Simulation summary

| crystal | symmetry | method | remark | total spin moment per formula unit [μB] |
|---|---|---|---|---|
| SrAu4Zn | P-6m2 | r²SCAN+rVV10 | - | 0.00 |
| ZnNi3B4O10 | P1 | r²SCAN+U | - | 0.00 |
| Hg5Al2Te8 | I-4m2 | r²SCAN+rVV10 | - | 0.00 |
| ZnTi5N6 | C2/m | DFT-r2SCAN | - | 0.00 |
| BiCuSCl2 | Cmcm | r²SCAN+D4 | - | 0.00 |
| NaInHfTeSe6 | C2 | r²SCAN+rVV10 | - | 0.00 |
| Zr2V3IrGa2 | Imm2 | optB88-vdW | - | 0.00 |
| NaCo2PtGeO8 | C2/m | DFT-r2SCAN | the magnetic order is undecided | 1.00 |
| SrCaTa2Nb2O12 | P2/c | r²SCANh | - | 0.00 |
| Tl2MnFCl3 | Immm | HISS | not the ground state | 5.00 |
| sulvanite-type copper tantalum selenide | - | r²SCAN+rVV10 | - | 0.00 |
| HfZr2TiPt4 | Pmm2 | DFT-r2SCAN | - | 0.00 |